Calculated properties

optB88-vdW run on TiSnPtSe6 (P312) finished: cell volume per atom = 25.0 Å³/atom
r²SCAN run on ZnGaSnBi2Sb (Imm2) finished: cell volume per atom = 32.8 Å³/atom
r2SCAN with HSE06 band edges run on Mg2C (Fm-3m), B on C's site finished: emission linewidth at 300 K for hole capture by the -1 charge state = 0.30 eV
r²SCAN run on tetragonal pentatantalum trisilicide finished: bare Drude plasma energy = 4.01 eV, smallest eigenvalue of the unscreened plasma frequency tensor = 3.95 eV, lowest volume plasmon energy Ep = 21.42 eV, solar energy absorption of an opaque layer = 43 %, luminous transmittance T_lum for a 10 nm thin film = 24 %, hyperbolic spectral bandwidth Δ(ħω) = 0.00 eV
r²SCAN run on BaNbF6 (R-3m) finished: cell volume per atom = 23.9 Å³/atom
r²SCAN run on Y6CoIr (Pmc21) finished: plasma frequency ωp = 1.44 eV, rms band velocity at the Fermi level = 1.52 ×10⁵ m/s, resistivity–mean free path product (ρλ) = 40.4 ×10⁻¹⁶ Ω m², minimum plasma frequency = 1.34 eV, maximum Drude plasma frequency = 1.59 eV, ρ0λ along the best axis = 34.5 ×10⁻¹⁶ Ω m²
r²SCAN run on MgTiRh (P4/nmm) finished: mass per unit volume = 5.97 g/cm³, formation energy ΔEcp relative to the most competing phases = -2 meV atom⁻¹, cohesive energy = 4.55 eV atom⁻¹, DOS at EF = 0.50 per eV per atom
r2SCAN+U run on CuV6O15 (P1) (remark: the magnetic order is undecided) finished: total magnetic moment per atom = 0.05 μB per atom